Simulation summary

When Fe2Co3Ir2 (space group C2/m) is calculated with r2SCAN, the average partial charge on iron by Bader partitioning is 0.52 e, the average partial charge on cobalt by Bader partitioning is 0.10 e and the average partial charge on iridium by Bader partitioning is -0.68 e.
We ran r2SCAN on MgCd2O3 (space group P-3m1) and found that its average partial charge on magnesium by Bader partitioning is 1.75 e, its average partial charge on cadmium by Bader partitioning is 1.23 e and its average partial charge on oxygen by Bader partitioning is -1.41 e.
When BaCaSn (space group P4/nmm) is calculated with r2SCAN, the average partial charge on barium by Bader partitioning is 1.19 e, the average partial charge on calcium by Bader partitioning is 1.29 e and the average partial charge on tin by Bader partitioning is -2.48 e.
We ran r2SCAN on La2GaGe2 (space group C2/m) and found that its average partial charge on lanthanum by Bader partitioning is 1.40 e, its average partial charge on gallium by Bader partitioning is -0.45 e and its average partial charge on germanium by Bader partitioning is -1.17 e.